Computed values

| Crystal | Space group | Method | Conventional cell volume (hexagonal axes, Z = 3) [Å³] | Volume per atom [Å³] |
|---|---|---|---|---|
| CoNiGe2Si2 | R-3m, rhombohedral | GGA-PBEsol | 246.8 | 13.71 |